Task: estimate the PBEsol result for Ag₂H [P-3m1, #164].
Answer: entropy at 298.15 K 98.52 J/(mol K)

Task: estimate the PBEsol result for RuCu [P-6m2, #187].
Answer: entropy at 298.15 K 67.50 J/(mol K)